{"formula": "monoclinic CaCuScSe3", "sg": "P2_1/m", "xc": "r2SCAN + spin-orbit coupling", "remark": "The undoped crystal's own electrons and holes change the coefficient by 10 μV/K or more up to 10¹⁸ per cm³ at 600 K and up to 10¹⁹ at 900 K, and the second set's often at heavier doping and lower temperature too. Those values, of which some even have their sign reversed, hang on the gap, and on giving electrons and holes the same relaxation time. r2SCAN usually makes a gap too narrow. HSE06 gives these bands a gap of 1.21 eV", "undoped conductivity over relaxation time (best conducting, 300 K) [×10¹⁸ per Ω m s]": 0.00011, "undoped conductivity over relaxation time (best conducting, 600 K) [×10¹⁸ per Ω m s]": 0.070, "undoped conductivity over relaxation time (best conducting, 900 K) [×10¹⁸ per Ω m s]": 0.71, "undoped conductivity over relaxation time (second, 300 K) [×10¹⁸ per Ω m s]": 4.5e-05, "undoped conductivity over relaxation time (second, 600 K) [×10¹⁸ per Ω m s]": 0.029, "undoped conductivity over relaxation time (second, 900 K) [×10¹⁸ per Ω m s]": 0.29}
{"formula": "monoclinic CuPSe4", "sg": "C2/c", "xc": "r2SCAN + spin-orbit coupling", "remark": "The undoped crystal's own electrons and holes change the coefficient by 10 μV/K or more up to 10¹⁸ per cm³ at 600 K and up to 10²⁰ at 900 K, and the second set's often at heavier doping and lower temperature too. Those values, of which some even have their sign reversed, hang on the gap, and on giving electrons and holes the same relaxation time. r2SCAN usually makes a gap too narrow. HSE06 gives these bands a gap of 1.24 eV", "undoped conductivity over relaxation time (600 K) [×10¹⁸ per Ω m s]": 0.014, "undoped conductivity over relaxation time (900 K) [×10¹⁸ per Ω m s]": 0.23}
{"formula": "CuGaSe2", "sg": "P3m1", "xc": "r2SCAN + spin-orbit coupling", "remark": "The undoped crystal's own electrons and holes change the coefficient by 10 μV/K or more up to 10²⁰ per cm³ at 300 K, up to 10²¹ at 600 K and up to 10²¹ at 900 K, and the second set's often at heavier doping and lower temperature too. Those values, of which some even have their sign reversed, hang on the overlap, and on giving electrons and holes the same relaxation time. r2SCAN can close a real gap. HSE06 gives these bands no gap", "undoped conductivity over relaxation time (300 K) [×10¹⁸ per Ω m s]": 20, "undoped conductivity over relaxation time (600 K) [×10¹⁸ per Ω m s]": 25, "undoped conductivity over relaxation time (900 K) [×10¹⁸ per Ω m s]": 31}
{"formula": "Ag3Bi3SnSe8", "sg": "R-3m", "xc": "r2SCAN + spin-orbit coupling", "remark": "The undoped crystal's own electrons and holes change the coefficient by 10 μV/K or more up to 10¹⁹ per cm³ at 300 K, up to 10²⁰ at 600 K and up to 10²⁰ at 900 K, and the second set's often at heavier doping and lower temperature too. Those values hang on the gap, and on giving electrons and holes the same relaxation time. r2SCAN usually makes a gap too narrow. HSE06 gives these bands a gap of 0.45 eV", "undoped conductivity over relaxation time (300 K) [×10¹⁸ per Ω m s]": 0.46, "undoped conductivity over relaxation time (600 K) [×10¹⁸ per Ω m s]": 2.6, "undoped conductivity over relaxation time (900 K) [×10¹⁸ per Ω m s]": 6.5}
{"formula": "orthorhombic AgGaSeS", "sg": "I2_12_12_1", "xc": "r2SCAN + spin-orbit coupling", "remark": "The undoped crystal's own electrons and holes change the coefficient by 10 μV/K or more up to 10¹⁸ per cm³ at 900 K, and the second set's often at heavier doping and lower temperature too. Those values hang on the gap, and on giving electrons and holes the same relaxation time. r2SCAN usually makes a gap too narrow. HSE06 gives these bands a gap of 1.83 eV", "undoped conductivity over relaxation time (a, 900 K) [×10¹⁸ per Ω m s]": 0.0041, "undoped conductivity over relaxation time (b, 900 K) [×10¹⁸ per Ω m s]": 0.0039, "undoped conductivity over relaxation time (c, 900 K) [×10¹⁸ per Ω m s]": 0.0041}
{"formula": "beta-Sr2GeN2", "xc": "r2SCAN + spin-orbit coupling", "remark": "The undoped crystal's own electrons and holes change the coefficient by 10 μV/K or more up to 10²⁰ per cm³ at 300 K, up to 10²⁰ at 600 K and up to 10²⁰ at 900 K, and the second set's often at heavier doping and lower temperature too. Those values, of which some even have their sign reversed, hang on the overlap, and on giving electrons and holes the same relaxation time. r2SCAN can close a real gap. HSE06 gives these bands a gap of 0.01 eV", "undoped conductivity over relaxation time (c, 600 K) [×10¹⁸ per Ω m s]": 9.2, "undoped conductivity over relaxation time (c, 900 K) [×10¹⁸ per Ω m s]": 11}
{"formula": "Cd2ZnSe3", "sg": "Imm2", "xc": "r2SCAN + spin-orbit coupling", "undoped conductivity over relaxation time (a, 600 K) [×10¹⁸ per Ω m s]": 6.1e-05, "undoped conductivity over relaxation time (a, 900 K) [×10¹⁸ per Ω m s]": 0.0046, "undoped conductivity over relaxation time (b, 600 K) [×10¹⁸ per Ω m s]": 5.8e-05, "undoped conductivity over relaxation time (b, 900 K) [×10¹⁸ per Ω m s]": 0.0045, "undoped conductivity over relaxation time (c, 600 K) [×10¹⁸ per Ω m s]": 5.7e-05, "undoped conductivity over relaxation time (c, 900 K) [×10¹⁸ per Ω m s]": 0.0044}
{"formula": "CaPd2F6", "sg": "C2/c", "xc": "r2SCAN + spin-orbit coupling", "remark": "The undoped crystal's own electrons and holes change the coefficient by 10 μV/K or more up to 10¹⁹ per cm³ at 900 K, and the second set's often at heavier doping and lower temperature too. Those values hang on the gap, and on giving electrons and holes the same relaxation time. r2SCAN usually makes a gap too narrow. HSE06 gives these bands a gap of 2.71 eV", "undoped conductivity over relaxation time (best conducting, 600 K) [×10¹⁸ per Ω m s]": 0.0017, "undoped conductivity over relaxation time (best conducting, 900 K) [×10¹⁸ per Ω m s]": 0.060, "undoped conductivity over relaxation time (second, 600 K) [×10¹⁸ per Ω m s]": 0.0016, "undoped conductivity over relaxation time (second, 900 K) [×10¹⁸ per Ω m s]": 0.055, "undoped conductivity over relaxation time (third, 600 K) [×10¹⁸ per Ω m s]": 0.00016, "undoped conductivity over relaxation time (third, 900 K) [×10¹⁸ per Ω m s]": 0.0039}
{"formula": "rhombohedral CdGa4As4S", "sg": "R3m", "xc": "HSE06 + spin-orbit coupling", "undoped conductivity over relaxation time (600 K) [×10¹⁸ per Ω m s]": 2.9e-05, "undoped conductivity over relaxation time (900 K) [×10¹⁸ per Ω m s]": 0.0024}
{"formula": "hexagonal LiBaAs", "sg": "P-6m2", "xc": "HSE06 + spin-orbit coupling", "undoped conductivity over relaxation time (a, 600 K) [×10¹⁸ per Ω m s]": 1.4e-05, "undoped conductivity over relaxation time (a, 900 K) [×10¹⁸ per Ω m s]": 0.0016, "undoped conductivity over relaxation time (c, 600 K) [×10¹⁸ per Ω m s]": 8.2e-05, "undoped conductivity over relaxation time (c, 900 K) [×10¹⁸ per Ω m s]": 0.0071}
{"formula": "Y2ScN3", "sg": "P-3m1", "xc": "r2SCAN + spin-orbit coupling", "remark": "The undoped crystal's own electrons and holes change the coefficient by 10 μV/K or more up to 10¹⁹ per cm³ at 600 K and up to 10¹⁹ at 900 K, and the second set's often at heavier doping and lower temperature too. Those values, of which some even have their sign reversed, hang on the gap, and on giving electrons and holes the same relaxation time. r2SCAN usually makes a gap too narrow. HSE06 gives these bands a gap of 0.98 eV", "undoped conductivity over relaxation time (300 K) [×10¹⁸ per Ω m s]": 0.00040, "undoped conductivity over relaxation time (600 K) [×10¹⁸ per Ω m s]": 0.10, "undoped conductivity over relaxation time (900 K) [×10¹⁸ per Ω m s]": 0.84}
{"formula": "orthorhombic MgPt3O6", "sg": "Cmmm", "xc": "HSE06 + spin-orbit coupling", "undoped conductivity over relaxation time (a, 600 K) [×10¹⁸ per Ω m s]": 3e-05, "undoped conductivity over relaxation time (a, 900 K) [×10¹⁸ per Ω m s]": 0.0023, "undoped conductivity over relaxation time (b, 600 K) [×10¹⁸ per Ω m s]": 5.8e-05, "undoped conductivity over relaxation time (b, 900 K) [×10¹⁸ per Ω m s]": 0.0037, "undoped conductivity over relaxation time (c, 600 K) [×10¹⁸ per Ω m s]": 0.00063, "undoped conductivity over relaxation time (c, 900 K) [×10¹⁸ per Ω m s]": 0.053}
{"formula": "rhombohedral KCd4As3", "sg": "R-3m", "xc": "r2SCAN + spin-orbit coupling", "remark": "The undoped crystal's own electrons and holes change the coefficient by 10 μV/K or more up to 10¹⁹ per cm³ at 300 K, up to 10²⁰ at 600 K and up to 10²⁰ at 900 K, and the second set's often at heavier doping and lower temperature too. Those values, of which some even have their sign reversed, hang on the gap, and on giving electrons and holes the same relaxation time. r2SCAN usually makes a gap too narrow", "undoped conductivity over relaxation time (300 K) [×10¹⁸ per Ω m s]": 1.2, "undoped conductivity over relaxation time (600 K) [×10¹⁸ per Ω m s]": 3.6, "undoped conductivity over relaxation time (900 K) [×10¹⁸ per Ω m s]": 6.3}
{"formula": "orthorhombic BaSrMgP2", "sg": "Cmc2_1", "xc": "r2SCAN + spin-orbit coupling", "undoped conductivity over relaxation time (900 K) [×10¹⁸ per Ω m s]": 0.00076}
{"formula": "monoclinic bismuth oxyselenide", "sg": "C2/c", "xc": "HSE06 + spin-orbit coupling", "undoped conductivity over relaxation time (900 K) [×10¹⁸ per Ω m s]": 0.0026}
{"formula": "BaIn2", "sg": "Imma", "xc": "r2SCAN + spin-orbit coupling", "remark": "The undoped crystal's own electrons and holes change the coefficient by 10 μV/K or more up to 10²¹ per cm³ at 300 K, up to 10²¹ at 600 K and up to 10²¹ at 900 K, and the second set's often at heavier doping and lower temperature too. Those values hang on the overlap, and on giving electrons and holes the same relaxation time. r2SCAN can close a real gap. HSE06 gives these bands no gap", "undoped conductivity over relaxation time (a, 300 K) [×10¹⁸ per Ω m s]": 140, "undoped conductivity over relaxation time (a, 600 K) [×10¹⁸ per Ω m s]": 140, "undoped conductivity over relaxation time (a, 900 K) [×10¹⁸ per Ω m s]": 140, "undoped conductivity over relaxation time (b, 300 K) [×10¹⁸ per Ω m s]": 59, "undoped conductivity over relaxation time (b, 600 K) [×10¹⁸ per Ω m s]": 61, "undoped conductivity over relaxation time (b, 900 K) [×10¹⁸ per Ω m s]": 65}
{"formula": "tetragonal Si3C", "sg": "P-4m2", "xc": "r2SCAN + spin-orbit coupling", "remark": "The undoped crystal's own electrons and holes change the coefficient by 10 μV/K or more up to 10²⁰ per cm³ at 300 K, up to 10²¹ at 600 K and up to 10²¹ at 900 K, and the second set's often at heavier doping and lower temperature too. Those values hang on the overlap, and on giving electrons and holes the same relaxation time. r2SCAN can close a real gap. HSE06 gives these bands no gap", "undoped conductivity over relaxation time (300 K) [×10¹⁸ per Ω m s]": 37, "undoped conductivity over relaxation time (600 K) [×10¹⁸ per Ω m s]": 45, "undoped conductivity over relaxation time (900 K) [×10¹⁸ per Ω m s]": 55}
{"formula": "hexagonal SrGaSbO", "sg": "P6_3mc", "xc": "r2SCAN + spin-orbit coupling", "undoped conductivity over relaxation time (600 K) [×10¹⁸ per Ω m s]": 9.4e-05, "undoped conductivity over relaxation time (900 K) [×10¹⁸ per Ω m s]": 0.0080}
{"formula": "Yb4Mg4Fe3H22", "sg": "P-43m", "xc": "r2SCAN + spin-orbit coupling", "remark": "The undoped crystal's own electrons and holes change the coefficient by 10 μV/K or more up to 10²¹ per cm³ at 300 K, up to 10²¹ at 600 K and up to 10²¹ at 900 K, and the second set's often at heavier doping and lower temperature too. Those values, of which some even have their sign reversed, hang on the gap, and on giving electrons and holes the same relaxation time. r2SCAN can close a real gap. HSE06 gives these bands a gap of 1.35 eV; The holes are so heavy that they may hop rather than move in bands, which the calculation assumes", "undoped conductivity over relaxation time (300 K) [×10¹⁸ per Ω m s]": 16, "undoped conductivity over relaxation time (600 K) [×10¹⁸ per Ω m s]": 38, "undoped conductivity over relaxation time (900 K) [×10¹⁸ per Ω m s]": 60}
{"formula": "BeGeSb2", "sg": "I-42d", "xc": "r2SCAN + spin-orbit coupling", "remark": "The undoped crystal's own electrons and holes change the coefficient by 10 μV/K or more up to 10¹⁹ per cm³ at 300 K, up to 10¹⁹ at 600 K and up to 10²⁰ at 900 K, and the second set's often at heavier doping and lower temperature too. Those values hang on the gap, and on giving electrons and holes the same relaxation time. r2SCAN usually makes a gap too narrow. HSE06 gives these bands a gap of 0.36 eV", "undoped conductivity over relaxation time (a, 300 K) [×10¹⁸ per Ω m s]": 0.75, "undoped conductivity over relaxation time (a, 600 K) [×10¹⁸ per Ω m s]": 2.7, "undoped conductivity over relaxation time (a, 900 K) [×10¹⁸ per Ω m s]": 5.6, "undoped conductivity over relaxation time (c, 300 K) [×10¹⁸ per Ω m s]": 0.53, "undoped conductivity over relaxation time (c, 600 K) [×10¹⁸ per Ω m s]": 1.9, "undoped conductivity over relaxation time (c, 900 K) [×10¹⁸ per Ω m s]": 4.1}
{"formula": "monoclinic ZnSnSbP", "sg": "Cc", "xc": "r2SCAN + spin-orbit coupling", "remark": "The undoped crystal's own electrons and holes change the coefficient by 10 μV/K or more up to 10¹⁸ per cm³ at 600 K and up to 10¹⁹ at 900 K, and the second set's often at heavier doping and lower temperature too. Those values hang on the gap, and on giving electrons and holes the same relaxation time. r2SCAN usually makes a gap too narrow. HSE06 gives these bands a gap of 0.91 eV", "undoped conductivity over relaxation time (300 K) [×10¹⁸ per Ω m s]": 3e-05, "undoped conductivity over relaxation time (600 K) [×10¹⁸ per Ω m s]": 0.018, "undoped conductivity over relaxation time (900 K) [×10¹⁸ per Ω m s]": 0.23}
{"formula": "cubic cuprous oxide", "sg": "Fd-3m", "xc": "r2SCAN + spin-orbit coupling", "remark": "The undoped crystal's own electrons and holes change the coefficient by 10 μV/K or more up to 10¹⁸ per cm³ at 900 K, and the second set's often at heavier doping and lower temperature too. Those values hang on the gap, and on giving electrons and holes the same relaxation time. r2SCAN usually makes a gap too narrow. HSE06 gives these bands a gap of 2.55 eV", "undoped conductivity over relaxation time (600 K) [×10¹⁸ per Ω m s]": 4.5e-05, "undoped conductivity over relaxation time (900 K) [×10¹⁸ per Ω m s]": 0.0044}
{"formula": "monoclinic niobium dioxide", "sg": "P2_1/c", "xc": "HSE06 + spin-orbit coupling", "undoped conductivity over relaxation time (best conducting, 600 K) [×10¹⁸ per Ω m s]": 0.00016, "undoped conductivity over relaxation time (best conducting, 900 K) [×10¹⁸ per Ω m s]": 0.014, "undoped conductivity over relaxation time (second, 600 K) [×10¹⁸ per Ω m s]": 0.00014, "undoped conductivity over relaxation time (second, 900 K) [×10¹⁸ per Ω m s]": 0.012, "undoped conductivity over relaxation time (third, 600 K) [×10¹⁸ per Ω m s]": 0.00011, "undoped conductivity over relaxation time (third, 900 K) [×10¹⁸ per Ω m s]": 0.0089}